Simulation summary

Crystal & Space group & Method & Bulk modulus [GPa] \\
\hline
ordered GaP0.5As0.5 & P3m1, #156 & PET-OMAD-S (machine-learned potential) & 70 \\
PbFCl-type SrFI & - & GGA-PBEsol & 19 \\